Simulation summary

## Sc4SbTeSe2 [P2/m]
PET-MAD-S 1.6 (machine-learned potential) results
unit-cell volume: 182.2 Å³
number of atoms in the cell: 8
volume per atom: 22.78 Å³